Calculated properties

With DD-r2SCANH, we obtain for Pb substituting for Si in tetragonal SiS2 (I-42d) (12.5% Pb) a computed widest gap near the Fermi level of 3.174 eV and a computed gap between filled and empty levels of 3.174 eV.